Q: What does r²SCAN give for La3Mg7Ag2 [R-3m]?
A: The width of hyperbolic range is 0.00 eV and the mean interband ε2 from 800 to 2500 nm is 47.